Simulation summary

r2SCAN predicts that V2TiSi6 (space group C222, no. 21) has a titanium 3d density of states at the Fermi energy per eV per titanium atom of 0.55, a vanadium 3d density of states at the Fermi energy per eV per vanadium atom of 0.86 and a silicon 3p density of states at the Fermi energy per eV per silicon atom of 0.072.
PBEsol predicts that PbCaC2O6 (space group R-3, no. 148) has a heat of formation of -1.88 eV/atom.
r2SCAN predicts that BiCd2PS6 (space group Cmc2_1, no. 36) has an electron band mass of 0.61 m_0.
r2SCAN+rVV10 predicts that ZnMgLa2Te5 (space group Cmc2_1, no. 36) has an elastic tensor component C11 of 98.6 GPa, an elastic tensor component C12 of 33.8 GPa, an elastic tensor component C13 of 36.9 GPa, an elastic tensor component C22 of 86.3 GPa, an elastic tensor component C23 of 33.9 GPa and an elastic tensor component C33 of 81.3 GPa.
PBEsol+D3 predicts that Mg3HgTe4 (space group P-43m) (at 6 GPa) has a cell volume per atom of 29.7 Å^3/atom.
r2SCAN predicts that a (11-24)-oriented surface of Ni2In-type GaPtMn has a specific surface energy of 1.37 J/m^2.
r2SCAN gives Zr2HfYP4 (space group P2/m, no. 10) a cell volume per atom of 19.2 Å^3/atom.
r2SCAN+rVV10 gives cubic YPt3(100)/trigonal Te(10-10) (remark: this method failed a lab check: work of separation) an interfacial work of separation of 2.35 J/m^2.
r2SCAN predicts that Mg5AgIn8 (space group I-4) has a spectral width of the indefinite-permittivity range of 0.00 eV and an average interband ε₂ between 800 and 2500 nm of 96.
r2SCAN predicts that CdB6O10 (space group P2_13, no. 198) has a density of 3.09 g/cm^3, an energy above the lowest-energy combination of other phases of 58 meV atom⁻¹ and a cohesive energy (E_coh) of 6.31 eV/atom.
r2SCAN predicts that Ga2B (space group I4/mmm, no. 139) has a heat of formation of 0.27 eV/atom.
r2SCAN gives Ru3LaB2 (space group P6/mmm, no. 191) a maximum phonon wavenumber of 669 cm^-1, a mean vibrational frequency of 253 cm^-1, a Debye temperature from the mean lattice vibrational frequency of 484 K, a largest phonon band gap of 43 cm^-1, a zero-point energy of 47.0 meV atom⁻¹ and a specific heat at constant volume at 298 K of 0.277 J/g·K.